Simulation summary

formula	space group	system	functional	theoretical band-gap energy [eV]	lab value
CdO4Sn3	#107	at 4 GPa	OFR2	0.37	-
Ba3BiN2	#63	-	r2SCAN+rVV10	0.55	-
MgLaZnIn	F-43m	-	rev-vdW-DF2	0.00	-
AlInMgTe4	#82	-	HSE	2.18	-
Ca6Cu2Ga	#71	-	r²SCAN	0.00	-
In2N3Sc	#71	-	TM	0.86	-
Ba4O5Sr	#87	+2.25% shear strain between [110] and [001]	MN15	4.95	-
B2 PbS	-	-	HSE	0.00	PbS (Fm-3m): band gap 0.39 eV (300 K)
AmO9S2	#2	-	HSE	2.77	-
monoclinic InO4V	#12	-	GW (G0W0@r2SCAN)	5.24	-
Sr2BiFeO6	I4/m	-	HSE	1.83	-
Cl8PbRb2Rh	#2	-	HSE	0.76	-